crystal & symmetry & system & functional & remark & result \\
\hline
CuSnSb & I4mm & - & PET-MAD-S 1.6 (machine-learned potential) & doubtful: it includes the strain energy of another functional's geometry & formation energy 0.24 eV/atom \\
monoclinic C11H19NO & P21 & - & r2SCAN+rVV10 & - & distance to the next valence band 0.00 eV \\
rhombohedral Na4CdP2 & R-3m & - & r2SCAN+rVV10 & - & energy above hull 19 meV/atom; cohesive energy 2.29 eV/atom; density 2.44 g/cm³ \\
tetragonal MnAg2AuS4 & I-42m & +1% biaxial (001) strain at constant perpendicular cell length & DFT-HSE06 & - & lowest optical phonon at the zone centre (negative if imaginary) -36.02 cm⁻¹ \\
monoclinic Ti3V2O9 & C2/c & evaluated at temperature T = 300 K & r2SCAN+U & - & lattice thermal conductivity (a) 6.6 W/(m K); lattice thermal conductivity (b) 6.3 W/(m K); lattice thermal conductivity (c) 6.6 W/(m K) \\
rhombohedral CaMg2P2O8 & R-3 & - & DFT-r2SCAN & - & lowest optical phonon at the zone centre (negative if imaginary) -53.04 cm⁻¹; mean electronic relative permittivity 2.806; long-wavelength refractive index (mean over directions) 1.675; birefringence (extraordinary less ordinary index) -0.004 \\
orthorhombic BaTm2O4 & Pnma & evaluated at temperature T = 600 K & DFT-r2SCAN & - & median speed (heat carriers along the best direction) 2.0 km/s; median lifetime (heat carriers along the best direction) 3.4 ps \\
tetragonal Mg4CuGa & I422 & (100) surface plane, top layer a half layer of CuGa, then 2 Mg & DFT-r2SCAN & - & outer atoms move out from slab middle (Cu) -0.39 Å; outer atoms move out from slab middle (Ga) -0.16 Å \\